{"compound": "Mn2RhIr", "space_group": "P4/mmm", "method": "r2SCAN meta-GGA", "energy required to release solid manganese [eV per Mn atom]": 0.78}